Calculated properties

Compound  Symmetry  Method  Result
δ-Sb2Te  -  r²SCAN+rVV10  volume of the conventional unit cell 286.2 Å³; number of atoms in the cell 9
CoFe  No. 74  DFT (PBEsol)  volume of the conventional unit cell 87.54 Å³; number of formula units Z 4
ZrSn  Cmcm  MACE-MPA-0 (machine-learned potential)  volume of the conventional unit cell (8 atoms) 184.8 Å³; volume per atom 23.10 Å³
Ni3In2Bi2  No. 12  DFT (PBEsol)  volume of the conventional unit cell (Z = 2) 265.5 Å³
YSc3Ga2N6  No. 10  DFT (PBEsol)  volume of the conventional unit cell (12 atoms) 134.9 Å³
CdZnGa4S8  P-4  r2SCAN meta-GGA  volume of the conventional unit cell 306.5 Å³; number of formula units Z 1; volume per atom 21.89 Å³
V4CN3  No. 35  DFT (PBEsol)  volume of the conventional unit cell 135.8 Å³; number of formula units Z 2; volume per atom 8.490 Å³
VBO4  No. 82  r²SCAN+U  volume of the conventional unit cell (Z = 2) 167.3 Å³
Na2ZnSi2O6  No. 43  r2SCAN meta-GGA  volume of the conventional unit cell 1126 Å³; number of atoms in the cell 88; volume per atom 12.80 Å³
KRb5F6  No. 12  r2SCAN meta-GGA  volume of the conventional unit cell (24 atoms) 522.7 Å³
hR24-tungsten triboride  -  optB88-vdW  volume of the conventional unit cell (hexagonal axes) 222.9 Å³; number of atoms in the cell 24
BiAlS3  No. 11  r2SCAN meta-GGA  volume of the conventional unit cell (10 atoms) 237.5 Å³; volume per atom 23.75 Å³